First-principles data

Formula  Symmetry  Case  Theory  Lowest energy barrier for long-range migration of interstitial Cu [eV]
silicon(IV) oxide  I4/m, no. 87  ion: Cu, by: interstitial, directions: 1  r²SCAN (on a learned potential's structures, which DFT didn't relax again where its forces were small, with any size correction from that potential's own relaxations)  1.20